First-principles data

In₈GaSi (P1, No. 1) by PET-OMAD-S (machine-learned potential) => cell volume 242.4 Å³, number of atoms in the cell 10, volume per atom 24.24 Å³
TiNi₂Zn₃ (P4/mmm, No. 123) by DFT-r2SCAN => cell volume (Z = 1) 76.56 Å³
L21 Ni₂ZrSn by LAK => cell volume 257.1 Å³, number of formula units Z 4, volume per atom 16.07 Å³
YPdGe2 (P21/m) by DFT-PBEsol (remark: doubtful: it relaxed to a cell whose proportions differ from the given one's by over 8%) => cell volume 151.7 Å³, number of atoms in the cell 8
CaZr₄O₉ (C2/m, No. 12) by DFT-r2SCAN => cell volume 695.5 Å³, number of formula units Z 4, volume per atom 12.42 Å³
Pb₃ZnTe₄ (R3̄m, No. 166) by PET-MAD-S 1.6 (machine-learned potential) => cell volume (hexagonal axes, 24 atoms) 765.7 Å³, volume per atom 31.90 Å³
Ba₄SnH₁₀ (I4/m, No. 87) by DFT-HSE06 => cell volume (30 atoms) 580.6 Å³
MnFeCo₂₀Ni₂ (Amm2, No. 38) by DFT-r2SCAN (remark: doubtful) => cell volume 520.4 Å³, number of atoms in the cell 48
InN (F-43m) by DFT (LDA) => cell volume 121.0 Å³, number of atoms in the cell 8
AcNi (P63/mmc) by DFT-PBEsol => cell volume (8 atoms) 218.9 Å³
AuBe5-type UNi₅ by PET-OMat-S (machine-learned potential) => cell volume 308.4 Å³, number of atoms in the cell 24, volume per atom 12.85 Å³
In₂Ga₂P₂SbAs (Cm, No. 8) by DFT-PBEsol => cell volume (32 atoms) 811.1 Å³, volume per atom 25.35 Å³
NaSr₇Ti₄V₄N₁₆ (Cm, No. 8) by DFT-r2SCAN => cell volume 897.9 Å³, number of formula units Z 2, volume per atom 14.03 Å³
Sc₄Pd₄Pt₅ (I4/m, No. 87) by DFT-r2SCAN => cell volume (Z = 2) 423.5 Å³, volume per atom 16.29 Å³
Fe₃O₂F₅ (Cc, No. 9) by r2SCAN+U => cell volume (Z = 4) 449.6 Å³
Li2InScSSe3 (P1) by DFT-r2SCAN => cell volume 203.5 Å³, number of formula units Z 1
NbVN₂ (P3m1, No. 156) by DFT-r2SCAN => cell volume (4 atoms) 47.25 Å³, volume per atom 11.81 Å³
Au₂GeSSe₂ (Cmc2₁, No. 36) by LC-ωPBE (remark: doubtful: it relaxed to a cell whose proportions differ from the given one's by over 8%) => cell volume (24 atoms) 688.8 Å³
TaSiGe (Fmm2, No. 42) by PET-OMat-S (machine-learned potential) => cell volume 187.2 Å³, number of formula units Z 4
Sr₄Cu₃Ga (P6̄m2, No. 187) by DFT-PBEsol => cell volume 247.0 Å³, number of formula units Z 1
La₂Lu₂N₃F₃ (Pm, No. 6) by DFT-r2SCAN => cell volume 157.6 Å³, number of formula units Z 1, volume per atom 15.76 Å³
YTaN₂O (P3₂21, No. 154) by DFT-r2SCAN => cell volume 187.6 Å³, number of atoms in the cell 15
SnGeBi₄Se₈ (C2/m, No. 12) by rev-vdW-DF2 => cell volume (28 atoms) 780.1 Å³
NaAgAl₂Se₄ (I4̄, No. 82) by MACE-MPA-0+D3(BJ) (machine-learned potential) => cell volume (Z = 2) 397.8 Å³, volume per atom 24.86 Å³
YPt₅Te (P4/mmm, No. 123) by DFT-HSE06 => cell volume 127.4 Å³, number of atoms in the cell 7
AlB2-type ZrB2 (P6/mmm) by DFT-PBEsol => cell volume (3 atoms) 30.23 Å³, volume per atom 10.08 Å³
AlCl3 (C2/m) by r2SCAN+rVV10 => cell volume (Z = 4) 352.8 Å³, volume per atom 22.05 Å³
Y2GaSn2As (Amm2) by PET-OMAD-S (machine-learned potential) => cell volume (12 atoms) 275.8 Å³
K2NiF4-type Sr₂HfO₄ by DFT-HSE06 => cell volume (Z = 2) 211.8 Å³
TlGa₂Al₃As₆ (P3m1, No. 156) by DFT-r2SCAN => cell volume (Z = 1) 287.8 Å³
half-Heusler HfIrSb (F4̄3m, No. 216) by DFT-r2SCAN => cell volume 249.2 Å³, number of atoms in the cell 12
DyCrB₄ (Pbam, No. 55) by r2SCAN+rVV10 => cell volume (Z = 4) 233.8 Å³